DFT results

[DFT (PBEsol)] AgSbSe2 (space group P3m1): unit cell volume (Z = 1) = 115.4 Å³
[DFT (r2SCAN)] Sr4As4O5Se5 (space group C2, No. 5): conventional cell volume = 816.1 Å³, number of formula units Z = 2